Compound; Space group; System; Theory; Remark; Result; experiment
PdIrTe4; P2/m; -; r2SCAN+rVV10; -; "shear modulus 30.8 GPa; Young's modulus 79.0 GPa; Poisson ratio 0.28; density 9.12 g/cm³; hydrostatic bulk modulus 55.6 GPa; universal anisotropy index 1.0"; -
K3PrTb2Se6; C2/m; -; r2SCAN+rVV10; -; distance to the next valence band 0.00 eV; -
Al2HfVN4; R3m; -; DFT (r2SCAN); -; density of states within about 0.2 eV of the Fermi level 0.219 states/eV per atom; -
Sb2S3(100) covered by ScGe2(010); -; -; r2SCAN+rVV10; -; "shortest distance across 2.63 Å; interface dipole -1.37 eV"; -
CaF2(110) covered by NbRh3(110); -; -; r2SCAN+rVV10; this method failed a lab check: work of separation; work of separation 1.41 J/m²; -
MnGe; P213; -; DFT (r2SCAN); -; "lattice constant a 4.800 Å; density 7.663 g/cm³; mean distance to the nearest neighbour 2.457 Å"; a = 4.795 Å (B20 (FeSi type), X-ray powder diffraction)
PbCrO(BO3); Pnma; (1 0 0) surface, terminated by O (out of 3 O) over B, 2 O (out of 3 O) and O, from the bulk band edges; r2SCAN+U; -; surface ionization energy 6.19 eV; -
Ca4N2Se; Cmcm; -; DFT (r2SCAN); -; "electron mass (along b) 0.45 m_e; electron mass (along a) 0.47 m_e; electron mass (along c) 0.60 m_e"; -
Li5USe5; C2/m; -; DFT (r2SCAN); -; "electron density of states mass 4.7 m_e; effective density of conduction states at 300 K 2.5e+20 per cm³; distance to the next conduction band of its spin 0.00 eV; hole mass 2.8 m_e; hole density of states mass 6.6 m_e; effective density of valence states at 300 K 4.3e+20 per cm³"; -
Ba6Cm2Mo3O18; P-1; -; r2SCAN+U; -; energy of formation -2.88 eV/atom; -
Ti3Ga5; Pmmm; -; HSE12; -; lowest optical phonon at the zone centre (negative if imaginary) 114.2 cm⁻¹; -
BaGaSn3; I4mm; -; DFT (r2SCAN); -; "electrons per atom (filled shells, Sn 5s) 1.5; band centre from the Fermi level (filled shells, Sn 5s) -7.29 eV; electrons per atom (filled shells, Sn 5p) 2.8; band centre from the Fermi level (filled shells, Sn 5p) -2.97 eV"; -